{"formula": "La2MgPdO6", "sg": "P21/c", "case": "absolute temperature 600 K", "xc": "r²SCAN", "cubic-to-harmonic force ratio in percent at classical thermal displacements": 21, "100 × τ_4ph⁻¹/τ_total⁻¹ for heat-carrying modes": 11, "percentage of lattice thermal conductivity from wave-like tunnelling": 22}
{"formula": "YFeTeO6", "sg": "P-31c", "case": "at 300 K", "xc": "r2SCAN+U", "cubic-to-harmonic force ratio in percent at classical thermal displacements": 14, "100 × τ_4ph⁻¹/τ_total⁻¹ for heat-carrying modes": 3, "percentage of lattice thermal conductivity from wave-like tunnelling": 4}